Ti4Nb4Mo3 (C2/m)
functional: DFT (r2SCAN)
interband ε2 (3 eV): 20
interband ε2 (5 eV): 14